DFT results

compound, symmetry, functional, remark, net magnetic moment [μB per formula unit]
ReMo2Se4Te2, No. 156, TASK, another spin order may be lower, 0.89
PbVO3, No. 87, r2SCAN+U, -, 0.00
FeOBr, Pca21, r2SCAN+U, -, 0.00
MnSbO3, P4mm, DFT (LDA), -, 0.00
K2ThO3, No. 12, DFT (r2SCAN), -, 0.00
Pb2CrF7, No. 14, r2SCAN+U, the magnetic order is undecided, 3.0
Sr3VO4N, No. 14, DFT (r2SCAN), -, 0.00
Ca2Sc6S9, No. 162, r2SCAN+rVV10, -, 0.00